Computed values

Calculations on Cu₂PdZr (Pmmn) with r2SCAN yield a product of resistivity and electron mean free path along the least favourable axis of 27.1 ×10⁻¹⁶ Ω m². Calculations on Zn₄O₃Te (I4̄2m) with PBEsol (remark: doubtful: the gap is so narrow that the bands may be crossed or inverted) yield a calculated energy band gap of 0.07 eV. Calculations on Fe₂AgKI₈ (P3̄) with r²SCAN+U+rVV10 yield a mean atomic volume of 38.3 Å³ per atom. Calculations on HfZr2 (P-62m) with r2SCAN yield a L* (CIELAB colour) of 83, an a* coordinate in CIELAB color space of -2, a colour coordinate b* of 2 and a CIELAB chroma C* of 3. With HSE06 + SOC, we obtain for p-type carriers in jeremejevite Al₆B₅O₁₅F₃ (remark: The holes are so heavy that they may hop rather than move in bands, which the calculation assumes) a S (300 K, doping 1e+18 cm⁻³) of 736 μV K⁻¹, a S (300 K, doping 1e+19 cm⁻³) of 538 μV K⁻¹, a S (300 K, doping 1e+20 cm⁻³) of 341 μV K⁻¹ and a S (300 K, doping 1e+21 cm⁻³) of 159 μV K⁻¹. Calculations on SnGe3Te4 (Pmn21) with r²SCAN+rVV10 yield a NN Ge–Te separation of 2.78 Å and a NN Sn–Te separation of 2.97 Å. With r2SCAN, we obtain for NiMgO₂ (Pmmm) a ΔHf of -2.09 eV atom⁻¹. Calculations on AlNaGe (P4/nmm) with r²SCAN+rVV10 yield a ΔHf of -0.26 eV atom⁻¹.